Task: estimate the PET-MAD-S 1.6 (machine-learned potential) result for MgLa₄Al [P4/mmm, tetragonal] (remark: doubtful: it relaxed to a cell whose proportions differ from the given one's by over 8%; without LO-TO splitting).
Answer: ω_max(Γ) 207 cm^-1